| Crystal | Symmetry | Case | Method | Half the trace of the surface stress tensor (tensile positive) [N/m] |
|---|---|---|---|---|
| Pa (protactinium) | I4/mmm, no. 139 | (100) surface, terminated by a half layer of Pa over Pa | r²SCAN | 1.3 |
| titanium molybdenum carbide (Ti2MoC3) | Pnma, no. 62 | (100) surface, terminated by MoC (out of Ti2MoC3) over Ti2C2 (out of Ti2MoC3), Ti2MoC3 and Ti2MoC3 | r²SCAN | 2.0 |
| NaCl-type mercuric telluride | - | (210) surface, terminated by HgTe over HgTe | r²SCAN+rVV10 | 0.1 |
| Cu2GeS3 (copper germanium sulfide) | Imm2, no. 44 | (010) surface, terminated by CuS over GeS | r²SCAN | -0.4 |
| HgIn2Te2 | P21/m | (100) surface, ending in Te over In, Te and HgIn | r²SCAN+rVV10 | 0.6 |
| lanthanum osmium oxide (La4Os6O19) | I23, no. 197 | (100) surface, terminated by 2 O over O | r²SCAN | -0.5 |
| intermetallic CeMg | P4/mmm, no. 123 | (211) surface, terminated by CeMg over CeMg | r²SCAN | 0.3 |
| intermetallic BaPt3Au2 | P6/mmm, no. 191 | (11-21) surface, terminated by a half layer of Pt over BaPt2Au2 | r²SCAN | 1.7 |
| copper nickel chromium oxide (CuNiCr2O8) | C2/m, no. 12 | (110) surface, terminated by O over Cr and 3 O | r²SCAN+U | 1.0 |
| intermetallic La3Pd2ZnIn3 | P-62m, no. 189 | (10-10) surface, terminated by La over Pd | r²SCAN | 1.0 |
| C4H14CdCl4N2 | P2_1/c, no. 14 | (001) surface, terminated by HCl over H | r²SCAN+rVV10 | 0.0 |
| palladium gold fluoride (PdAuF4) | C2/c, no. 15 | (010) surface, terminated by a half layer of Au over 2 F | r²SCAN | -0.6 |
| LiWSbO6 | Pbcn | (010) surface, ending in 2 O over Li | r²SCAN | 0.9 |
| SrLaI4 | C2/c | (11-1) surface, ending in I over I and La | r²SCAN+rVV10 | 0.3 |
| barium platinum antimonide (BaPt2Sb2) | C2/m, no. 12 | (110) surface, terminated by Sb over BaPtSb | r²SCAN | 1.6 |
| CoLaAsN | P4/nmm, no. 129 | (101) surface, terminated by AsN over Co | r²SCAN | -0.9 |
| D03 Fe3Ge | - | (110) surface, terminated by Fe3Ge over Fe3Ge | r²SCAN | 2.0 |
| CuZnCr4Se8 | F-43m | (110) surface, ending in half a plane of Se over half a plane of Cr, half a plane of Se and CuZnCr2Se4 | r²SCAN | 0.2 |
| calcium manganese phosphide (CaMn2P2) | P-3m1, no. 164 | (10-11) surface, terminated by Mn over P | r²SCAN | 0.4 |
| CuHfSiAs | P4/nmm, no. 129 | (101) surface, terminated by As over CuSi | r²SCAN | 1.7 |
| Mn5Ge2 | Ibam | (021) surface, ending in Mn over Mn and MnGe2 | r²SCAN | 0.9 |
| thulium aluminum silicide (Tm2Al3Si2) | C2/m, no. 12 | (001) surface, terminated by Si over Tm | r²SCAN | 2.3 |
| MnCo2Al3 | P4/mmm | (103) surface, ending in MnCo2Al3 over MnCo2Al3 | r²SCAN | 1.3 |
| V2S3 (vanadium sesquisulfide) | P-1, no. 2 | (001) surface, terminated by a half layer of S over V, 2 S, 2 V, 2 S, V, 2 S and V | r²SCAN | 0.0 |
| yttrium iron oxide (YFe2O4) | R-3m, no. 166 | (01-15) surface, terminated by Fe over O, O and Y | r²SCAN | 1.8 |
| intermetallic LaY2Cu2Al7 | R-3m, no. 166 | (01-12) surface, terminated by CuAl2 over Y | r²SCAN | 1.3 |
| In2TeSe4 | I4/m, no. 87 | (110) surface, terminated by a half layer of Te over Se | r²SCAN+rVV10 | 0.0 |
| intermetallic YMg2Co | P-1, no. 2 | (010) surface, terminated by Y over MgCo | r²SCAN | 0.2 |
| neodymium gold antimonide (NdAuSb) | P6_3/mmc, no. 194 | (10-10) surface, terminated by 0.5 Nd (out of 2 Nd) over Au (out of AuSb), Sb (out of AuSb), 1.5 Nd (out of 2 Nd) and AuSb | r²SCAN | 0.5 |
| intermetallic CaRh2Sn2 | P4/nmm, no. 129 | (101) surface, terminated by a half layer of Ca over RhSn | r²SCAN | 0.1 |
| barium indium phosphide (BaInP) | Pnma, no. 62 | (101) surface, terminated by Ba (out of BaP) over P (out of BaP) and Ba | r²SCAN+rVV10 | 0.7 |
| BaSi (barium monosilicide) | Cmcm, no. 63 | (001) surface, terminated by a half layer of BaSi over BaSi | r²SCAN | 0.6 |